{"compound": "ordered BaTe₀.₈Se₀.₂", "space_group": "Immm", "method": "r2SCAN+rVV10", "bulk modulus [GPa]": 34}
{"compound": "ZrI2", "space_group": "Pmn21", "system": "holes", "method": "HSE06 + SOC", "Seebeck coefficient at 300 K (doping 1e+18 per cm³) [μV/K]": 524, "Seebeck coefficient at 300 K (doping 1e+19 per cm³) [μV/K]": 328, "Seebeck coefficient at 300 K (doping 1e+20 per cm³) [μV/K]": 155, "Seebeck coefficient at 300 K (doping 1e+21 per cm³) [μV/K]": 66}
{"compound": "CsHI₂", "space_group": "C2/c", "method": "LAK", "remark": "doubtful: it includes the strain energy of another functional's geometry", "energy of formation [eV per atom]": -1.00}
{"compound": "CrCoRh₄Ga₂", "space_group": "P4/mmm", "method": "DFT (r2SCAN)", "states at the Fermi level per eV per atom of its element (Cr 3d)": 1.06, "states at the Fermi level per eV per atom of its element (Co 3d)": 0.21, "states at the Fermi level per eV per atom of its element (Rh 4d)": 0.40, "states at the Fermi level per eV per atom of its element (Ga 4s)": 0.009, "states at the Fermi level per eV per atom of its element (Ga 4p)": 0.080}